Computed values

K₂Zn₄Mn₂Si₄O₁₅ (Imm2, No. 44) / r²SCAN+U / barrier height for polarisation switching, upper bound: 272 meV per atom / polar double-well depth (upper bound): 109 meV per atom / energy difference ΔE (non-polar reference minus polar structure): 242 meV per atom